Computed values

1. BaPbFe4O8 (Imm2): PBE+U unit cell volume (Z = 2) 439.6 Å³
2. KCu2OsBr8 (P-1): r2SCAN+rVV10 unit cell volume 349.0 Å³, number of atoms in the cell 12, volume per atom 29.08 Å³
3. Be4Mg3Se2Te5 (R3m): PET-MAD-S 1.6+D3(BJ) (machine-learned potential) unit cell volume (hexagonal axes) 1041 Å³, number of formula units Z 3
4. Cr16O23 (P2): r2SCAN+U unit cell volume 386.9 Å³, number of atoms in the cell 39, volume per atom 9.920 Å³
5. xenotime-type lutetium orthophosphate: vdW-DF unit cell volume 290.5 Å³, number of atoms in the cell 24
6. Ta2ON2 (Pca21): DFT (r2SCAN) unit cell volume 457.2 Å³, number of atoms in the cell 40, volume per atom 11.43 Å³
7. CuPt-ordered InAlP2 (R3m): SevenNet-l3i5 (machine-learned potential) unit cell volume (hexagonal axes) 281.2 Å³, number of formula units Z 3
8. Zr4S2Se5Te (P3m1): rVV10 unit cell volume (12 atoms) 310.9 Å³
9. Nb2SiN (P4/mmm): TPSS unit cell volume 56.17 Å³, number of formula units Z 1
10. molybdenum tetraboride (MoB4) (P63/mmc): r2SCAN+rVV10 unit cell volume (Z = 2) 82.10 Å³, volume per atom 8.210 Å³
11. K2C2O5 (Imm2): DFT (r2SCAN) unit cell volume (Z = 2) 273.8 Å³
12. La2SbO2 (I4/mmm): DFT (LDA) unit cell volume (Z = 2) 217.2 Å³
13. Ta2CrRuN2 (P4mm): hybrid DFT (HSE06) unit cell volume (6 atoms) 68.06 Å³
14. Tl3AgU2S6 (C2/m): r2SCAN+rVV10 unit cell volume (Z = 2) 612.7 Å³, volume per atom 25.53 Å³
15. BaCdTiSe4 (P21/m): DFT (r2SCAN) unit cell volume 411.6 Å³, number of formula units Z 2
16. RbLuPo2 (R-3m): r2SCAN+D3(BJ)-ATM+SOC unit cell volume (hexagonal axes, 12 atoms) 458.8 Å³
17. Cd2SCl2 (P-3m1): r2SCAN+rVV10 unit cell volume (5 atoms) 113.8 Å³, volume per atom 22.77 Å³
18. K2Li3InTe4 (Pmc21): HSEsol unit cell volume 1198 Å³, number of atoms in the cell 40
19. Y2AsPO8 (I-4m2): DFT-PBEsol unit cell volume 300.0 Å³, number of atoms in the cell 24
20. SiI4 (Pa-3): vdW-DF3-opt2 unit cell volume 1610 Å³, number of formula units Z 8
21. SmNi4Ge (Cmmm): DFT (r2SCAN) unit cell volume 167.9 Å³, number of formula units Z 2
22. CsKMg2BiSb (Aem2): optPBE-vdW unit cell volume 1737 Å³, number of formula units Z 8, volume per atom 36.18 Å³
23. Heusler LiNi2Ge (Fm-3m): DFT (r2SCAN) unit cell volume (Z = 4) 177.1 Å³
24. HfZrSnTe6 (P3m1): DFT (LDA) unit cell volume (Z = 1) 259.3 Å³
25. divanadium hydride (V2H) (C222): PET-OMAD-S (machine-learned potential) unit cell volume (Z = 2) 56.85 Å³
26. CaSbAsO6 (P312): OFR2 unit cell volume (9 atoms) 112.3 Å³
27. CsSrCl3 (P4/mbm): PBEsol+D3 unit cell volume (Z = 2) 340.1 Å³, volume per atom 34.01 Å³
28. MnRh12Pt3 (P4/mmm): DFT (r2SCAN) unit cell volume (Z = 1) 224.2 Å³
29. GaSi2Se (P-3m1): r2SCAN+rVV10 unit cell volume 179.3 Å³, number of formula units Z 2, volume per atom 22.41 Å³
30. ScZr3N (Pm-3m): hybrid DFT (HSE06) unit cell volume (5 atoms) 94.56 Å³, volume per atom 18.91 Å³
31. YScInN3 (I4mm): DFT (r2SCAN) unit cell volume 156.3 Å³, number of atoms in the cell 12
32. AgBSe2 (I-42d): DFT (LDA) unit cell volume (Z = 4) 292.5 Å³, volume per atom 18.28 Å³